Calculated properties

Q: What does r2SCAN meta-GGA give for SrCaZn2Ge2 [P-3m1]?
A: The E_form is -0.63 eV per atom.

Task: estimate the r2SCAN+rVV10 result for C15H13ClN4O4 [P-1].
Answer: E_form -0.04 eV per atom